compound & symmetry & system & theory & result \\
\hline
Pt5TlSi & P4/mmm & - & PBEsol with spin–orbit coupling & superconducting gap parameter Δ 0.016 meV; superconducting London penetration depth 59 nm; superconducting coherence length 3800 nm; phonon-enhanced Sommerfeld coefficient 13 mJ/(K² mol of formula units); electronic density of states N(E$_F$) for both spin directions 0.57 per eV per atom; plasma frequency 3.9 eV \\
Ni$_2$CoWMoSi$_4$ & C2 & at 8 GPa & PET-MAD-S 1.6 (machine-learned potential) & average volume per atom 13.4 Å^3/atom \\